Calculated properties

V₂MoAl (space group Ama2); r²SCAN; energy above hull: 45 meV/atom; cohesive energy: 4.87 eV/atom; states at Fermi level: 0.85 per eV per atom; unenhanced Sommerfeld coefficient: 8.04 mJ/(mol K²); density: 6.59 g/cm³
Cs₂Am₃O₆ (space group C2/m); r²SCAN; energy above hull: 0.0 meV/atom; cohesive energy: 4.99 eV/atom; states at Fermi level: 0.33 per eV per atom; unenhanced Sommerfeld coefficient: 8.6 mJ/(mol K²); density: 7.82 g/cm³; formation energy with spin-orbit coupling: -2.769 eV/atom
Sc₂AsSe (space group Pmmn); r²SCAN; energy above hull: 9 meV/atom; cohesive energy: 5.12 eV/atom; states at Fermi level: 0.37 per eV per atom; unenhanced Sommerfeld coefficient: 3.48 mJ/(mol K²); density: 4.94 g/cm³
RbNi₃(CO₃)₄ (space group R32); r²SCAN+U; energy above hull: 88 meV/atom; states at Fermi level: 0.26 per eV per atom; unenhanced Sommerfeld coefficient: 12.0 mJ/(mol K²); density: 3.92 g/cm³
CuHfTiS4 (space group Imma); r²SCAN; energy above hull: 7 meV/atom; cohesive energy: 5.27 eV/atom; states at Fermi level: 0.33 per eV per atom; unenhanced Sommerfeld coefficient: 5.39 mJ/(mol K²); density: 5.25 g/cm³; formation energy with spin-orbit coupling: -1.445 eV/atom
CaLa₅In₆ (space group Cmmm); r²SCAN; energy above hull: 14 meV/atom; cohesive energy: 3.64 eV/atom; states at Fermi level: 0.52 per eV per atom; unenhanced Sommerfeld coefficient: 14.6 mJ/(mol K²); density: 6.44 g/cm³
Ni₂ZrTe₃ (space group P2₁/m); r²SCAN+rVV10; energy above hull: 22 meV/atom; cohesive energy: 4.47 eV/atom; states at Fermi level: 0.69 per eV per atom; unenhanced Sommerfeld coefficient: 9.78 mJ/(mol K²); density: 6.83 g/cm³; formation energy with spin-orbit coupling: -0.581 eV/atom
Li₂ScPaTe₄ (space group P2/m); r²SCAN+rVV10; energy above hull: 37 meV/atom; cohesive energy: 4.23 eV/atom; states at Fermi level: 0.33 per eV per atom; unenhanced Sommerfeld coefficient: 6.32 mJ/(mol K²); density: 6.10 g/cm³; formation energy with spin-orbit coupling: -1.184 eV/atom
HfNb (space group P2₁/m); r²SCAN; energy above hull: 72 meV/atom; cohesive energy: 6.32 eV/atom; states at Fermi level: 1.30 per eV per atom; unenhanced Sommerfeld coefficient: 6.12 mJ/(mol K²); density: 11.24 g/cm³; formation energy with spin-orbit coupling: 0.069 eV/atom
Nb₄GeC₂Sb (space group P6̄m2); r²SCAN; energy above hull: 63 meV/atom; cohesive energy: 6.45 eV/atom; states at Fermi level: 0.56 per eV per atom; unenhanced Sommerfeld coefficient: 10.56 mJ/(mol K²); density: 8.09 g/cm³; formation energy with spin-orbit coupling: -0.529 eV/atom
Cs₂Cu₃ScF₁₂ (space group C2/m); r²SCAN; energy above hull: 2 meV/atom; cohesive energy: 4.21 eV/atom; states at Fermi level: 0.10 per eV per atom; unenhanced Sommerfeld coefficient: 4.5 mJ/(mol K²); density: 4.31 g/cm³
LaPd₄Ga₂ (space group P4₂/mnm); r²SCAN; energy above hull: 51 meV/atom; cohesive energy: 4.49 eV/atom; states at Fermi level: 0.40 per eV per atom; unenhanced Sommerfeld coefficient: 6.65 mJ/(mol K²); density: 9.42 g/cm³
HfIrAuZn (space group I-4m2); r²SCAN; energy above hull: 100 meV/atom; cohesive energy: 5.16 eV/atom; states at Fermi level: 0.14 per eV per atom; unenhanced Sommerfeld coefficient: 1.32 mJ/(mol K²); density: 16.28 g/cm³; formation energy with spin-orbit coupling: -0.582 eV/atom
La₅Sn₂Ge (space group Pbam); r²SCAN; energy above hull: 20 meV/atom; cohesive energy: 4.60 eV/atom; states at Fermi level: 0.52 per eV per atom; unenhanced Sommerfeld coefficient: 9.92 mJ/(mol K²); density: 6.22 g/cm³; formation energy with spin-orbit coupling: -0.845 eV/atom
V₂Cr₄Zn₃C₃ (space group C2/c); r²SCAN; energy above hull: 116 meV/atom; cohesive energy: 4.34 eV/atom; states at Fermi level: 0.53 per eV per atom; unenhanced Sommerfeld coefficient: 15.0 mJ/(mol K²); density: 6.52 g/cm³
Sr₂Au₂BiAs (space group P6̄m2); r²SCAN+rVV10; energy above hull: 42 meV/atom; cohesive energy: 3.75 eV/atom; states at Fermi level: 0.05 per eV per atom; unenhanced Sommerfeld coefficient: 0.72 mJ/(mol K²); density: 8.76 g/cm³; formation energy with spin-orbit coupling: -0.888 eV/atom